Calculated properties

[r²SCAN] ThRuGe2 (No. 11): total spin moment = 0.00 μB per formula unit
[optB86b-vdW+U] DyTlSeTe (No. 160) (remark: another spin order may be lower): total spin moment = 4.69 μB per formula unit
[r²SCAN] HfTiB4 (No. 191): total spin moment = 0.00 μB per formula unit
[HSE06] high-pressure hexagonal lithium carbonate: total spin moment = 0.00 μB per formula unit
[rev-vdW-DF2] Li5PSe4Cl2 (No. 38): total spin moment = 0.00 μB per formula unit
[r2SCAN+rVV10] Ni2Se3 (P63/mmc) (remark: the magnetic order is undecided): total spin moment = 0.00 μB per formula unit
[r²SCAN] Sr2PdSn6 (No. 164): total spin moment = 0.00 μB per formula unit
[HSE06] LiCuMnS2 (No. 43): total spin moment = 0.00 μB per formula unit
[PBEsol] Fe2PtPd (P4/mmm): total spin moment = 6.60 μB per formula unit
[HSE06] SrTi2O5 (No. 63): total spin moment = 0.00 μB per formula unit
[r²SCAN] Rh2GaSi (No. 11): total spin moment = 0.00 μB per formula unit
[PBEsol] Mn4Co8SiGe3 (No. 221) (remark: another spin order may be lower): total spin moment = 20.0 μB per formula unit